Computed values

Within r2SCAN+rVV10, Th3P4-type La3Se4 is found to have a phonon cutoff frequency of 170 1/cm, a mean vibrational frequency of 114 1/cm, a Debye characteristic temperature from the first moment of the phonon spectrum of 218 K, a largest phonon band gap of 8 1/cm, a zero-point energy of 21.2 meV atom⁻¹ and a constant-volume specific heat capacity at 298 K of 0.232 J/(g K). Measurements on La3Se4 (I-43d) find a Debye temperature of 195 K (calorimetric). Within DFT-r2SCAN, Ca3IrGa2 [Pnma, No. 62] is found to have a plasma frequency of 2.88 eV, a square root of the mean-square Fermi velocity of 3.61 ×10⁵ m/s, a ρλ of 24.1 ×10⁻¹⁶ Ω m², a smallest principal plasma frequency of 1.43 eV, a Drude plasma energy (maximum over directions) of 4.48 eV and a ρ_0λ along the best axis of 10.9 ×10⁻¹⁶ Ω m². V10PtRh [Pmma] (2 + 2 superlattice) was studied in DFT-HSE06, where its V/N equals 13.1 A^3/atom. Within DFT-r2SCAN, Pt12Al3Sb [P4/mmm, No. 123] is found to have an unscreened free-carrier plasma energy ħω_p of 2.38 eV, a lowest of the three principal unscreened plasma energies of 1.36 eV, a lowest plasmon frequency of 19.01 eV, a total solar absorptance of an opaque surface of 41 %, a visible transmittance T_vis at a film thickness of 10 nm of 11 % and a hyperbolic bandwidth of 0.00 eV. Within DFT-r2SCAN, Mo2Pt9Zn [P4/mmm] is found to have a volume dependence of the magnetic moment, ∂ln m/∂ln V of 0.83 and an incompressibility K of 258 GPa. Within r2SCAN+SOC, CsMgZn3As3 [Pmm2, No. 25] (remark: doubtful: it includes the strain energy of another functional's geometry) is found to have a heat of formation of -0.52 eV/atom. Within DFT-r2SCAN, HoHSe [P-6m2, No. 187] is found to have a static dielectric constant ε_0 of 13.5. Within DFT-r2SCAN, LaNbSi3 [P63/mmc, No. 194] is found to have a near-Fermi-level density of states (DOS, window half-width ≈ 0.2 eV) of 0.482 states/eV per atom. Within DFT-PBEsol, the (100) surface of Au3InSb2 [I4/mmm] (5.9 Å film) is found to have a workfunction of 4.58 eV. SrSnO3 [Imma, No. 74] was studied in DFT-r2SCAN, where its stiffness coefficient c11 equals 285 GPa, its stiffness coefficient c12 equals 84.6 GPa, its stiffness coefficient c13 equals 104 GPa, its stiffness coefficient c22 equals 279 GPa, its stiffness coefficient c23 equals 106 GPa and its stiffness coefficient c33 equals 309 GPa. Within LMBJ, As2SO2 [C2] (+1.5% biaxial strain in the (001) plane) is found to have a harmonic average of the effective mass of holes over crystal directions of 1.447 mₑ. Within DFT-r2SCAN, Y2Zn [Pnma] (remark: metallic, and in good metals electrons carry most of the heat) is found to have a B/G of 1.73, a v_l of 4.30 km s⁻¹, a sound velocity v_T (shear mode) of 2.46 km s⁻¹, an average elastic wave velocity v_m of 2.73 km s⁻¹, a Debye temperature T_D of 275 K and a κ_ph,min of 0.59 W/m-K. KCaVBr6 [C2/c, No. 15] was studied in DFT-HSE06, where its calculated band gap equals 2.68 eV. Mg2GaAs [Cm, No. 8] was studied in DFT-r2SCAN, where its DOS(E_F) equals 0.097 per eV per atom. Within DFT-r2SCAN, Y2RuIr3Ga4 [P-4m2, No. 115] is found to have a heat of formation of -0.72 eV/atom. Within r2SCAN+SOC, W3Mo3SnGe [R3, No. 146] (on the lattice of Nb3Mo3SnGe) is found to have a near-Fermi-level density of states (DOS, window half-width ≈ 0.2 eV) of 0.502 states/eV per atom. NaFeO6I [P312, No. 149] (at 5 GPa) was studied in DFT-PBEsol, where its V/N equals 11.5 A^3/atom. V on Zn's site in brannerite-type ZnV2O6 [C2/m] was studied in r2SCAN with HSE06 band edges, where its ZPL energy for hole capture by the +1 charge state equals 1.97 eV, its lattice reorganization energy λ (h⁺ capture, initial q = +1) equals 0.45 eV, its average phonon energy for hole capture in charge state +1 equals 101 meV, its lower bound on the Huang–Rhys factor S for hole capture in charge state +1 equals 4.5, its classical NMP hole-capture barrier (initial charge state +1) equals 1.28 eV and its peak photon energy emitted if hole capture by the +1 charge state is radiative equals 1.52 eV. Ti2Mn2Ir2GeSi [P-4m2, No. 115] was studied in DFT-r2SCAN, where its Ir–Si nearest-neighbor distance equals 2.55 angstrom, its Ti–Ir nearest-neighbor distance equals 2.55 angstrom, its Ti–Mn nearest-neighbor distance equals 2.56 angstrom and its Mn–Ge nearest-neighbor distance equals 2.57 angstrom. Sr2ZnAl4Si3 [P-4m2, No. 115] was studied in DFT-r2SCAN, where its ρλ product along the least favorable axis equals 118 ×10⁻¹⁶ Ω m². Within r2SCAN+SOC, Ti2MnFePt2Ga2 [P-4m2, No. 115] is found to have an anisotropy constant K of -2.50 MJ/m³, an E_MAE of -0.90 meV per magnetic atom and a spin part of the magnetisation of 0.19 T. Within DFT-r2SCAN, B2 ZrZn is found to have a B/G of 2.17, a v_l of 5.12 km s⁻¹, a sound velocity v_T (shear mode) of 2.74 km s⁻¹, an average elastic wave velocity v_m of 3.06 km s⁻¹, a Debye temperature T_D of 345 K and a κ_ph,min of 0.85 W/m-K. CdZn2S3 [I-4m2, No. 119] was studied in DFT-PBEsol, where its shear modulus (VRH average) equals 26.97 GPa, its isotropic Young's modulus in the Voigt–Reuss–Hill (VRH) scheme equals 71.97 GPa, its elastic constant C11 equals 115.8 GPa, its elastic constant C12 equals 37.51 GPa and its elastic constant C13 equals 62.03 GPa. Within r2SCAN with HSE06 band edges, a missing O atom (v_{O}) in TiO(SO4) [Pnma, No. 62] (site 4a at 0 0 0) (remark: further charges may be stable; The perfect crystal gains by a distortion that a defect or a carrier set off in another calculation, so it is probably unstable at 0 K, and these numbers are for the undistorted form) is found to have a PL band width W(300 K) for hole capture by the +1 state of 0.82 eV.